DFT results

| Formula | Symmetry | Theory | Extinction coefficient k of the film at 365 nm | Thin-film refractive index (n) at λ = 365 nm |
|---|---|---|---|---|
| Sc₃Os₃BeGe₂ | P-62m, no. 189 | r²SCAN, with independent particles | 2.65 | 3.69 |
| Cu2HgO4 | I41/a | r²SCAN+U with the gap of HSE06, with independent particles | 1.72 | 3.68 |
| Fe₅Co₄Ge | C2/m, no. 12 | r²SCAN, with independent particles | 3.17 | 2.59 |
| half-Heusler ScRhTe | - | r²SCAN with the gap of HSE06, with independent particles | 2.08 | 3.30 |
| zinc diazide | C2, no. 5 | r²SCAN with the gap of HSE06, with independent particles | 0.00 | 1.97 |